* Ga<sub>3</sub>N<sub>2</sub>P in P31m: PET-OMat-S (machine-learned potential) conventional cell volume (Z = 2) 173.8 Å³, volume per atom 14.49 Å³
* Mn2Ga in I4/mmm: DFT (r2SCAN) cell volume V 87.06 Å³, number of atoms in the cell 6